Calculated properties

Mg2Zr (I4/mmm)
functional: r2SCAN meta-GGA
unit cell volume (18 atoms): 409.1 Å³

L12 Ag3Au (Pm-3m)
functional: GGA-PBE
unit cell volume (Z = 1): 71.17 Å³
volume per atom: 17.79 Å³

Ta-W compound Ta3W4 (I4/mmm)
functional: HSE06 hybrid DFT
cell volume (14 atoms): 232.3 Å³

Ta4WCr (P4/mmm)
functional: r2SCAN meta-GGA
cell volume: 99.24 Å³
number of formula units Z: 1

titanium platinum germanide (TiPtGe) (P-6m2)
functional: HSEsol
unit cell volume (Z = 1): 44.53 Å³

Fe3GeTe2 (P63/mmc)
functional: r²SCAN+rVV10
conventional cell volume: 233.5 Å³
number of formula units Z: 2

cesium chloride (CsCl) (Cmmm)
functional: GGA-PBE
volume of the conventional unit cell (40 atoms): 3073 Å³
volume per atom: 76.82 Å³

La2Te3O12 (P-3m1)
functional: r2SCAN meta-GGA
unit cell volume (Z = 1): 288.0 Å³

magnesium tantalum niobium nitride (Mg4TaNbN6) (C2)
functional: GGA-PBEsol
cell volume (24 atoms): 292.7 Å³

Fe-Co-Cu compound Fe3Co3Cu4 (P3m1)
functional: GGA-PBEsol
cell volume V: 109.3 Å³
number of formula units Z: 1

hafnium niobium molybdenum nitride (HfNb5MoN7) (I4mm)
functional: MACE-MPA-0 (machine-learned potential)
volume of the unit cell (Z = 2): 310.9 Å³

Rb2TeI6 (Fm-3m)
functional: RPBE
volume of the conventional unit cell (36 atoms): 1958 Å³

GeP (P-3m1)
functional: BEEF-vdW
remark: doubtful: it relaxed to a cell whose proportions differ from the given one's by over 8%
unit cell volume: 96.31 Å³
number of atoms in the cell: 4

Hf-Zr-W-Mo compound HfZrW2Mo2 (Imm2)
functional: PET-MAD-S 1.6 (machine-learned potential)
unit cell volume: 218.3 Å³
number of formula units Z: 2
volume per atom: 18.19 Å³

BaScO2F (P4/mmm)
functional: r2SCAN meta-GGA
unit cell volume: 72.15 Å³
number of atoms in the cell: 5
volume per atom: 14.43 Å³

Pt (Fm-3m)
functional: GGA-PBEsol
cell volume V: 59.94 Å³
number of atoms in the cell: 4

calcio-olivine (Ca2SiO4)
functional: r2SCAN meta-GGA
conventional cell volume: 383.9 Å³
number of formula units Z: 4

barium lanthanum antimonide (Ba5La3Sb6) (P1)
functional: r²SCAN+rVV10
cell volume: 1045 Å³
number of formula units Z: 2

tin mercury selenide (SnHg4Se5) (I-4)
functional: MACE-MPA-0 (machine-learned potential)
cell volume (20 atoms): 655.5 Å³
volume per atom: 32.77 Å³

strontium vanadium nitride (SrVN2) (P21/c)
functional: r2SCAN meta-GGA
volume of the conventional unit cell: 239.2 Å³
number of formula units Z: 4

epsilon-HfH2 (I4/mmm)
functional: PET-OMAD-S (machine-learned potential)
volume of the unit cell (6 atoms): 50.90 Å³

Sc-Co-Al compound ScCoAl5 (P4/mmm)
functional: r2SCAN meta-GGA
volume of the unit cell (7 atoms): 111.6 Å³

ordered PbS0.5Te0.5 (P4/mmm)
functional: PBE+U
unit-cell volume (4 atoms): 126.0 Å³

vanadium sulfide (V17S32) (P1)
functional: r2SCAN meta-GGA
unit-cell volume: 893.3 Å³
number of atoms in the cell: 49

lithium thallium yttrium oxide (Li4TlY3O8) (P-4m2)
functional: r2SCAN meta-GGA
unit cell volume (16 atoms): 198.2 Å³
volume per atom: 12.39 Å³

Pd-Ag-Au compound PdAgAu6 (P4/mmm)
functional: r2SCAN meta-GGA
unit cell volume (8 atoms): 137.0 Å³
volume per atom: 17.13 Å³

beryllium zinc telluride (BeZn3Te4) (P3m1)
functional: GGA-PBEsol
conventional cell volume: 211.5 Å³
number of atoms in the cell: 8

Mg7SnSb8F40 (P1)
functional: r2SCAN meta-GGA
unit cell volume: 791.8 Å³
number of atoms in the cell: 56
volume per atom: 14.14 Å³

CsK2YNb2O8 (P-3m1)
functional: r²SCAN+D3(BJ)
unit-cell volume: 253.7 Å³
number of atoms in the cell: 14
volume per atom: 18.12 Å³

iron selenide (FeSe) (P63/mmc)
functional: MACE-MPA-0 (machine-learned potential)
unit-cell volume (4 atoms): 64.12 Å³
volume per atom: 16.03 Å³

WOBrCl (C2/m)
functional: r²SCAN+rVV10
unit cell volume: 321.1 Å³
number of atoms in the cell: 16
volume per atom: 20.07 Å³

C8H4F2O2 (C2/c)
functional: rVV10
conventional cell volume (64 atoms): 733.0 Å³
volume per atom: 11.45 Å³